DFT results

According to HSE06, a S interstitial (Sᵢ) in cubic Zn₄SeS₃ [#215] has a zero phonon line (electron capture at charge +1) of 2.63 eV, a relaxation energy (electron capture at charge +1) of 0.47 eV, a mean phonon energy (electron capture at charge +1) of 39 meV, a lower bound on the Huang Rhys factor (electron capture at charge +1) of 12.2, a classical barrier to nonradiative capture (electron capture at charge +1) of 2.48 eV and an emission peak if radiative (electron capture at charge +1) of 2.16 eV.